Within r2SCAN+U, ZnCrAsO6 (P4_2nm, no. 102) is found to have an opposite-spin valence band edge below the VBM of 0.31 eV and a width of the fully spin-polarized energy window above the CBM of 1.48 eV.

Within DFT-r2SCAN, Cs3YF7 (Cm) is found to have an opposite-spin valence band edge below the VBM of 0.02 eV and a width of the fully spin-polarized energy window above the CBM of 5.74 eV.

Within r2SCAN+rVV10, C5H8CuO5 (P21/c) is found to have an opposite-spin valence band edge below the VBM of 0.06 eV and a width of the fully spin-polarized energy window above the CBM of 2.39 eV.